DFT results

With HISS, we obtain for CS2 [Pbcn] (at 2 GPa) a mean electron mass of 0.97 m_e.
Calculations on tetragonal K$_4$Mg$_3$H$_{10}$ [I4/mmm, no. 139] with r²SCAN yield a mean electron mass of 0.81 m_e.
With r²SCAN, we obtain for orthorhombic ordered Mg$_{0.2}$Cd$_{0.8}$S$_{0.2}$Se$_{0.8}$ [Imm2, no. 44] a mean electron mass of 0.13 m_e.
Calculations on Rb2Pd3Se4 [Fmmm] with r2SCAN+rVV10 yield a mean electron mass of 0.76 m_e.
Calculations on rhombohedral ordered Mg$_{0.5}$Cd$_{0.5}$S$_{0.75}$Se$_{0.25}$ [R3m, no. 160] with HSE yield a mean electron mass of 0.21 m_e.
With r²SCAN, we obtain for hexagonal SrLiBi [P6$_3$/mmc, no. 194] a mean electron mass of 0.35 m_e.
Calculations on CoPtTaO6 [P42nm] with r2SCAN+U yield a mean electron mass of 0.76 m_e.
Calculations on triclinic Li$_7$OsO$_6$ [P1, no. 1] with r²SCAN yield a mean electron mass of 5.90 m_e.
With GGA-PBEsol, we obtain for trigonal Ba$_2$CoZnO$_2$S$_2$ [P3m1, no. 156] (+3.6% biaxial strain in the (0001) plane) (remark: doubtful) a mean electron mass of 7.53 m_e.
Calculations on LiYAsH [P4/nmm] with r²SCAN yield a mean electron mass of 0.29 m_e.
Calculations on monoclinic Na$_3$FeO$_3$ [Cc, no. 9] with r2SCAN+U yield a mean electron mass of 0.58 m_e.
With r²SCAN, we obtain for triclinic AgCu$_2$SiF$_8$ [P$\bar{1}$, no. 2] a mean electron mass of 24.00 m_e.